r²SCAN+rVV10 gives Ni3Ge2(0001) surface (space group R-3m, no. 166) (18.3 Å slab) a work function of 4.81 eV.
r²SCAN gives Nb2FeB2(110) surface (space group P4/mbm, no. 127) (terminated by half a layer of B, with Nb beneath) a work function of 4.41 eV.
r²SCAN gives HoH2(111) surface (space group Fm-3m, no. 225) (H-terminated, with Ho beneath) a work function of 2.87 eV.
r²SCAN gives the (130) surface of NdCrB4 (space group Cmmm) a work function of 4.03 eV.
r²SCAN gives Fe2AlB2 MAB phase(061) surface a work function of 4.58 eV.
r²SCAN gives the (210) surface of Ti3NbN4 (space group Pm-3m) (ending in NbN (out of TiNbN2) over Ti2N2) a work function of 2.98 eV.
r²SCAN gives VW3(100) surface (space group Fm-3m, no. 225) (terminated by half a layer of VW, with 2 W beneath) a work function of 3.71 eV.
r²SCAN gives the (100) surface of Gd2AlGe2 (space group C2/c) (ending in half a plane of Al over Ge) a work function of 3.92 eV.
r²SCAN+rVV10 predicts that Ca3Au2Bi2(100) surface (space group Cmmm, no. 65) (Ca3Au2Bi2-terminated, with Ca3Au2Bi2 beneath) has a work function of 3.87 eV.
GGA-PBEsol predicts that In3B2PAs4(100) surface (space group Imm2, no. 44) (7.6 Å slab) has a work function of 4.53 eV.
r²SCAN gives ZrCuAl(10-10) surface (space group P-62m, no. 189) (22.7 Å slab) a work function of 3.56 eV.
r²SCAN gives ScMg3Rh4(11-20) surface (space group R-3m, no. 166) a work function of 4.18 eV.
GGA-PBEsol gives LiSbS(010) surface (space group P2_1/m, no. 11) (6.5 Å slab) a work function of 4.40 eV.
r²SCAN predicts that hR24-WB3(10-10) surface (space group R-3m, no. 166) (7.5 Å slab) has a work function of 5.52 eV.
r²SCAN gives CaLa2Cu2Pb2As4(0001) surface (space group P-3m1, no. 164) a work function of 2.56 eV.
r²SCAN gives MnCoGa2(102) surface (space group P4/mmm, no. 123) (Ga-terminated, with MnCo beneath) a work function of 4.65 eV.
r²SCAN gives the (110) surface of HfTaFe4 (space group F-43m) (ending in HfTaFe2 over 2 Fe) a work function of 4.08 eV.
r²SCAN predicts that the (100) surface of Co7Ni (space group Fm-3m) (ending in 4 Co over Co3Ni) has a work function of 4.40 eV.
r²SCAN gives BaYBi(100) surface (space group I4/mmm, no. 139) (7.3 Å slab) a work function of 2.75 eV.
In experiments on MoN (phase not stated), the work function is 5.33 eV (capacitor top electrode material). r²SCAN predicts that the (10-11) surface of NiAs-type MoN (space group P63/mmc) (ending in N over Mo) has a work function of 4.17 eV.
r²SCAN predicts that the (100) surface of LaRu4P12 (space group Im-3) (ending in LaP4 over 4 P) has a work function of 4.40 eV.
HISS gives the (001) surface of ScTi3 (space group Pmmn) (20.9 Å film) a work function of 3.37 eV.
r²SCAN predicts that the (10-2) surface of CuMg2IrO6 (space group P21/c) has a work function of 5.79 eV.
r²SCAN+rVV10 predicts that La5AuSe4(105) surface (space group Immm, no. 71) (La5AuSe4-terminated, with La5AuSe4 beneath) has a work function of 2.62 eV.